First-principles data

compound & space group & theory & reflectivity at 450 nm [%] & reflectivity at 550 nm [%] & reflectivity at 633 nm [%] & reflectivity at 650 nm [%] \\
\hline
Zr2AgC & Cmcm & DFT-r2SCAN & 43 & 48 & 55 & 55 \\
LaSc2Zr & Pmmm & DFT-r2SCAN & 55 & 56 & 60 & 60 \\
SrBi(BO3)2 & C2/c & DFT-r2SCAN & 13 & 14 & 11 & 9 \\
La5AsS4 & I4/mmm & r2SCAN+rVV10 & 22 & 15 & 23 & 28 \\